DFT results

Calculations on amorphous ITO (Sn:In = 72:28) with r²SCAN+rVV10 (remark: a learned potential made the glass; this method failed its lab check; its conductivities tend to be low) yield a κ_AF(100 K) of 0.438 W/(m K), a κ_AF(150 K) of 0.585 W/(m K), a κ_AF(200 K) of 0.689 W/(m K), a κ_AF(250 K) of 0.762 W/(m K), a κ_AF(400 K) of 0.876 W/(m K) and a κ_AF(500 K) of 0.911 W/(m K). With r²SCAN+rVV10, we obtain for amorphous Sn60In20W20 oxide (remark: a learned potential made the glass; this method failed its lab check; its conductivities tend to be low) a κ_AF(600 K) of 0.803 W/(m K). Calculations on amorphous Sb59Sn6Se35 with r²SCAN+rVV10 (remark: a learned potential made the glass; this method failed its lab check; its conductivities tend to be low) yield a κ_AF(100 K) of 0.162 W/(m K), a κ_AF(150 K) of 0.170 W/(m K), a κ_AF(200 K) of 0.173 W/(m K), a κ_AF(250 K) of 0.175 W/(m K), a κ_AF(400 K) of 0.176 W/(m K) and a κ_AF(500 K) of 0.177 W/(m K). With r²SCAN+rVV10, we obtain for amorphous Te-Ag (18 at.% Ag, balance Te) (remark: a learned potential made the glass; this method failed its lab check; its conductivities tend to be low) a κ_AF(600 K) of 0.176 W/(m K).